Crystal; Space group; Functional; Result
Ga3Sb2As; P3m1, no. 156; DFT-PBEsol; "volume of the unit cell 159.7 Å³; number of atoms in the cell 6; volume per atom 26.62 Å³"
Tl2HgCdInTa3O14; C2/c, no. 15; r2SCAN+rVV10; "unit cell volume (Z = 4) 1135 Å³; volume per atom 12.90 Å³"
K4Na4AsPCl2; Pm, no. 6; WC; "cell volume V (Z = 1) 344.0 Å³; volume per atom 28.67 Å³"
CuInSn6; R-3, no. 148; DFT-HSE06; volume of the unit cell (hexagonal axes, Z = 3) 625.0 Å³
Zn(NO3)2; Pa-3, no. 205; DFT-r2SCAN; "conventional cell volume 419.0 Å³; number of atoms in the cell 36"
TiNb3B4; Cm, no. 8; MS-PBEl; cell volume (Z = 2) 179.1 Å³
ScMo2B6; P6/mmm; DFT-PBEsol; volume of the unit cell (18 atoms) 158.9 Å³
orthorhombic SrGe2; -; r2SCAN+rVV10; "cell volume 637.2 Å³; number of atoms in the cell 24"
HfTaSi; Fmmm, no. 69; SG4; unit cell volume (Z = 8) 418.5 Å³
ScNiAsH; P3m1, no. 156; DFT-PBE; volume of the conventional unit cell (Z = 1) 50.08 Å³
MoFe3B4; P-1, no. 2; DFT-PBEsol; "cell volume V 136.2 Å³; number of atoms in the cell 16"
Na2CoO3; Cmc2_1, no. 36; r2SCAN+U; "conventional cell volume 336.5 Å³; number of formula units Z 4"
L12 Fe3Pt; -; DFT-r2SCAN; volume of the conventional unit cell (Z = 1) 52.56 Å³
B2 BeNi; -; SevenNet-l3i5 (machine-learned potential); "conventional cell volume 17.67 Å³; number of atoms in the cell 2"
Na4HgAs2; R-3m; DFT (LDA); "volume of the conventional unit cell (hexagonal axes) 556.2 Å³; number of formula units Z 3"
Sn2SSe2Te; P3m1, no. 156; rev-vdW-DF2; "cell volume V 164.5 Å³; number of atoms in the cell 6; volume per atom 27.41 Å³"
LaMg3Co; P21/m; DFT-r2SCAN; unit cell volume (Z = 2) 224.5 Å³
Hf2ZrN4; I-42d, no. 122; DFT-r2SCAN; "unit cell volume 304.9 Å³; number of atoms in the cell 28"
ordered RhGe0.5Si0.5; P2_1/m, no. 11; DFT-r2SCAN; cell volume (8 atoms) 114.9 Å³
CaPtAl; Pbcm, no. 57; DFT-r2SCAN; cell volume (Z = 4) 249.5 Å³
Hf3TiN4; P4/mmm, no. 123; MACE-MPA-0 (machine-learned potential); "volume of the unit cell 89.97 Å³; number of formula units Z 1"
NaGe2N3; Cmc2_1, no. 36; DFT-PBE; volume of the conventional unit cell (Z = 4) 303.7 Å³
ZrScB4; P6/mmm; BEEF-vdW; conventional cell volume (6 atoms) 60.88 Å³
TiAlO3; R3c, no. 161; SevenNet-0 (machine-learned potential); "unit cell volume (hexagonal axes) 294.4 Å³; number of formula units Z 6; volume per atom 9.812 Å³"
YHSe2; P2_1/m, no. 11; r2SCAN+D3(BJ); volume of the conventional unit cell (Z = 2) 192.1 Å³
GaP; R-3m, no. 166; DFT-PBE; "unit cell volume (hexagonal axes) 257.1 Å³; number of formula units Z 6"
Ti3WCo2Ge3; Amm2; DFT-r2SCAN; volume of the conventional unit cell (Z = 2) 256.3 Å³
Cs3Ag3Ta2S8; C2, no. 5; r2SCAN+rVV10; "unit cell volume 943.0 Å³; number of atoms in the cell 32"
TiMnH7; R3m, no. 160; DFT-PBE; unit cell volume (hexagonal axes, Z = 3) 165.8 Å³
FeGa2Ge; Cmcm, no. 63; DFT-r2SCAN; "unit-cell volume (16 atoms) 244.8 Å³; volume per atom 15.30 Å³"
YSi2; P4_2/mmc, no. 131; DFT-r2SCAN; volume of the unit cell (Z = 4) 229.8 Å³
MnRu2PtNi4; P4/mmm, no. 123; SevenNet-0 (machine-learned potential); unit-cell volume (8 atoms) 98.18 Å³